{"formula": "MnSe2", "sg": "Pa-3", "xc": "PBEsol", "volume of the unit cell (Z = 4) [Å³]": 194.3, "volume per atom [Å³]": 16.19}